| Crystal | Space group | Case | Theory | Remark | Calculated energy gap [eV] | measured |
|---|---|---|---|---|---|---|
| MgMnO2 | P2_1/m, #11 | - | hybrid DFT (HSE06) | - | 3.7 | - |
| ScGa2YN4 | Pmm2 | - | MVS | - | 1.9 | - |
| paramontroseite vanadium dioxide | Pnma, #62 | biaxially strained by +2.4% in the (010) plane, cell otherwise fixed | HSE12s | doubtful | 1.9 | unstrained VO2 (P21/c): band gap = 0.7 eV (300 K) |
| zinc-blende beryllium sulphide | - | geometry optimized with r2SCAN | r²SCANh | - | 4.2 | band gap = 5.5 eV |
| TaAs (tantalum arsenide) | I4_1md, #109 | - | DFT (r2SCAN) | - | 0.0 | - |
| zinc-blende CdTe | F-43m | on the r2SCAN+rVV10 structure | HLE17 | - | 1.4 | band gap = 1.43 eV (zincblende, 298 K) |
| CuZnAs | F-43m, #216 | - | hybrid DFT (HSE06) | - | 0.0 | - |
| SrCaCdBi2 | Cmc2_1, #36 | - | hybrid DFT (HSE06) | - | 0.4 | - |
| CsRb3Mg2Sn2 | Pm, #6 | - | HSE12s | - | 0.5 | - |
| ZrNbB4 | P6/mmm, #191 | - | DFT (r2SCAN) | - | 0.0 | - |
| ZrCo4Pt | F-43m, #216 | - | hybrid DFT (HSE06) | - | 0.0 | - |
| Cs(NH3)OH | C2/m, #12 | - | hybrid DFT (HSE06) | - | 5.5 | - |